Computed values

Compound & Space group & Functional & Result \\
\hline
EuGe2-type CaSi2 & P-3m1 & rev-vdW-DF2 & volume of the unit cell (3 atoms) 63.54 Å³ \\
MgAg$_2$SiS$_4$ & I-4 & HSE06 & unit-cell volume (Z = 2) 349.8 Å³ \\